First-principles data

crystal & space group & method & result \\
\hline
Be2ScWS3O3 & P1 & PBEsol & volume of the unit cell (10 atoms) 129.6 Å³ \\
In4AlAs4Sb & R3m & PBEsol & volume of the unit cell (hexagonal axes, 30 atoms) 848.9 Å³ \\
YCuSn2S4 & P2/m & SevenNet-l3i5 (machine-learned potential) & volume of the unit cell (8 atoms) 180.0 Å³ \\
Cd₄SO₃ & P4̄3m & PET-OMat-S (machine-learned potential) & volume of the unit cell (8 atoms) 152.2 Å³; volume per atom 19.02 Å³ \\
tungsten digermanide & Pnma & r2SCAN & volume of the unit cell 188.8 Å³; number of atoms in the cell 12 \\
Fe₂CoGa & F4̄3m & r2SCAN & volume of the unit cell 187.8 Å³; number of atoms in the cell 16 \\
RbLiTi₄O₈ & F4̄3m & MACE-MPA-0 (machine-learned potential) & volume of the unit cell 699.0 Å³; number of formula units Z 4 \\
Sc₄Ni₂C₅ & Pmm2 & r2SCAN & volume of the unit cell 129.8 Å³; number of atoms in the cell 11; volume per atom 11.80 Å³ \\